{"formula": "Ti2Pt9Pd", "sg": "P4/mmm", "case": "Ni substituting for Pt (site 2 of 4), 1 in 18", "xc": "HSE06", "remark": "doubtful: it includes the strain energy of another functional's geometry", "substitution energy E_sub [eV]": 0.6}
{"formula": "K2NaAlBi2", "sg": "Ibam", "xc": "r²SCAN+rVV10", "E above hull [meV/atom]": 0.0, "cohesive energy of the solid [eV atom⁻¹]": 2.46, "D_calc [g cm⁻³]": 4.50, "formation energy E_f calculated with spin–orbit coupling (SOC) [eV atom⁻¹]": -0.472}
{"formula": "In3AlAs4(210) surface", "sg": "P-43m", "case": "outermost layer half a plane of In, subsurface As", "xc": "r²SCAN+rVV10", "surface energy σ [J m⁻²]": 1.0}
{"formula": "MgCdSe2", "sg": "P-4m2", "case": "temperature: 300, mass of: Mg, mass: 112.4", "xc": "Boltzmann equation in r²SCAN+rVV10, with Mg's mass set to 112.4", "r2SCAN Boltzmann-transport lattice thermal conductivity κ_lat at 300 K, averaged over x, y and z, with the mass of one element artificially changed [W/(m K)]": 8.28, "r2SCAN Boltzmann-transport lattice thermal conductivity κl along the best-conducting direction at 300 K after mass substitution on one element [W/(m K)]": 8.39, "lattice thermal conductivity along the least conductive direction at 300 K (BTE, r2SCAN, one element's atomic mass modified) [W/(m K)]": 8.06, "ratio of maximum to minimum directional lattice thermal conductivity at 300 K from the Boltzmann transport equation with r2SCAN and an altered atomic mass for one element": 1.04, "isotopically pure average lattice thermal conductivity at 300 K (r2SCAN, BTE, one element's mass changed) [W/(m K)]": 8.56, "mean relative phonon linewidth at 300 K (BTE, r2SCAN, one element's mass changed) [%]": 2.05}
{"formula": "Y2NiP2", "sg": "P6_3/mmc", "xc": "r2SCAN", "ρλ product along the least favorable axis [×10⁻¹⁶ Ω m²]": 80.3}
{"formula": "Si2(CN2)N2", "sg": "Aea2", "case": "point defect Al_C, equilibrated with the crystal's decomposition phases", "xc": "r²SCAN with HSE06 band edges", "E_form at the VBM (q = +2) [eV]": 3.52, "E_form at the VBM (q = +1) [eV]": 4.18, "E_form at the VBM (q = 0) [eV]": 5.55, "E_form at the VBM (q = -1) [eV]": 7.90}
{"formula": "Pd7Se2", "sg": "P21/c", "case": "(012) surface", "xc": "r2SCAN", "surface energy σ [J m⁻²]": 0.9}
{"formula": "ZrNiPtAl", "sg": "F-43m", "xc": "r2SCAN", "theoretical bandgap energy [eV]": 0.0}
{"formula": "NaScSnBr6", "sg": "P-31c", "xc": "r²SCAN+rVV10", "electron occupation of the 3d subshell per scandium atom": 1.5, "electron occupation of the 5s subshell per tin atom": 1.9, "DOS-weighted average of E − E_VBM over occupied Sn 5s states [eV]": -5.14, "electron occupation of the 5p subshell per tin atom": 1.4, "electron occupation of the 4p subshell per bromine atom": 5.5, "DOS-weighted average of E − E_VBM over occupied Br 4p states [eV]": -2.33}
{"formula": "Mg6ZnAl", "sg": "P-6m2", "case": "point defect Sn_Al, 1 out of 6", "xc": "PBEsol", "N(E) within ~0.4 eV of EF [states/eV per atom]": 0.386}
{"formula": "SnGe", "sg": "Imm2", "case": "+2.25% shear strain between [010] and [100]", "xc": "r2SCAN", "wavenumber of the lowest-lying optical phonon at the Brillouin zone centre (negative if imaginary) [1/cm]": 37.37}
{"formula": "CuHgSiPS2(001) surface", "sg": "P2_1", "xc": "r2SCAN", "surface ionization potential [eV]": 5.4}